DFT results

According to SevenNet-l3i5 (machine-learned potential), InGaAl2S6 in R3, no. 146 has a unit-cell volume (hexagonal axes, 30 atoms) of 574.5 Å³.

According to LDA, In2CF2 in P-3m1 has a unit-cell volume (5 atoms) of 63.31 Å³.

At the r²SCAN level, Au2Bi in Fd-3m, no. 227 shows a unit-cell volume (Z = 8) of 517.4 Å³.

According to r2SCAN+U, NaV(HPO4)(PO4) in Pc has a unit-cell volume (Z = 2) of 281.1 Å³.

At the PBEsol level, ZrTaCu2 in P4mm, no. 99 shows a unit-cell volume (Z = 3) of 188.3 Å³.

According to r²SCAN, CdHg2ZnTe3S in Pm has a unit-cell volume (8 atoms) of 248.9 Å³.

According to r2SCAN+rVV10, C16H11MnMoO9S2 in P-1 has a unit-cell volume of 944.8 Å³ and a number of atoms in the cell of 80.

According to r²SCAN, Cd2SiO4 in Pbam has a unit-cell volume (Z = 2) of 150.8 Å³.

At the r²SCAN level, ScTe (scandium monotelluride) in P4/nmm, no. 129 shows a unit-cell volume of 102.7 Å³ and a number of formula units Z of 2.

At the MACE-MPA-0 (machine-learned potential) level, Sc4NiAu2Ga in R-3m, no. 166 shows a unit-cell volume (hexagonal axes, Z = 3) of 449.8 Å³ and a volume per atom of 18.74 Å³.

At the PBEsol level, ordered Hf0.5Zr0.5N in Amm2, no. 38 shows a unit-cell volume of 92.54 Å³ and a number of atoms in the cell of 8.

According to PBE, ZrPtGe2 in Pmn2_1, no. 31 has a unit-cell volume (Z = 2) of 145.1 Å³.

At the r²SCAN level, Fe4Ni3 in P6/mmm, no. 191 shows a unit-cell volume of 80.99 Å³ and a number of formula units Z of 1.

At the MACE-MPA-0 (machine-learned potential) level, CrTaNbC3 in P3m1, no. 156 shows a unit-cell volume of 62.17 Å³, a number of atoms in the cell of 6 and a volume per atom of 10.36 Å³.

At the r²SCAN level, Rb3CuC4 in P6_3/mmc, no. 194 shows a unit-cell volume of 429.6 Å³ and a number of formula units Z of 2.

At the r²SCAN level, La2AlCr2N5 in P-1, no. 2 shows a unit-cell volume (Z = 4) of 532.0 Å³.

According to HSE06, Y4Bi2ScInS12 in C2/c, no. 15 has a unit-cell volume (Z = 4) of 2018 Å³.

At the LAK level, TaWN in P3m1, no. 156 shows a unit-cell volume of 39.13 Å³ and a number of atoms in the cell of 3.

At the r2SCAN+U+rVV10 level, TlMoBr5 in P-1, no. 2 shows a unit-cell volume (Z = 2) of 422.2 Å³ and a volume per atom of 30.16 Å³.

At the r2SCAN+D4 level, Si3(NH3)NH4Br7 in P1, no. 1 shows a unit-cell volume of 434.0 Å³ and a number of atoms in the cell of 19.

At the PET-OMat-S+D3(BJ) (machine-learned potential) level, Zr3Ge3N8 in C2, no. 5 shows a unit-cell volume of 355.7 Å³ and a number of formula units Z of 2.

According to PET-OMAD-S (machine-learned potential), Pd2AuAl in P4/mmm, no. 123 has a unit-cell volume (Z = 1) of 59.14 Å³ and a volume per atom of 14.79 Å³.

According to r2SCAN+rVV10, BaV2CoO8 in P-3 has a unit-cell volume (Z = 1) of 169.1 Å³.

According to r²SCAN, Pd2PtAg in P4/mmm, no. 123 has a unit-cell volume (4 atoms) of 62.00 Å³.

At the r2SCAN+rVV10 level, Mg3Fe2O4(OH)4 in P-3m1, no. 164 shows a unit-cell volume of 166.8 Å³ and a number of formula units Z of 1.

At the PET-OMat-S (machine-learned potential) level, Pb3HgSe2Te2 in P3m1 shows a unit-cell volume of 330.9 Å³ and a number of atoms in the cell of 8.

According to r2SCAN+U, Na6NiCl8 in Fm-3m has a unit-cell volume of 1369 Å³ and a number of formula units Z of 4.

At the HSE06 level, Al2BiP in I-42d, no. 122 shows a unit-cell volume (16 atoms) of 406.9 Å³ and a volume per atom of 25.43 Å³.

According to PBEsol, Ba4Y4SbAs3 in Amm2, no. 38 has a unit-cell volume of 742.7 Å³ and a number of atoms in the cell of 24.

According to PET-OMat-S (machine-learned potential), Hf2TiC3 in Cmmm, no. 65 has a unit-cell volume of 284.0 Å³, a number of formula units Z of 4 and a volume per atom of 11.83 Å³.

According to r²SCAN, Pd2Ge in I4/mmm, no. 139 has a unit-cell volume (6 atoms) of 98.64 Å³.

At the r²SCAN level, Y3ScZn4 in Im-3m, no. 229 shows a unit-cell volume (16 atoms) of 346.4 Å³.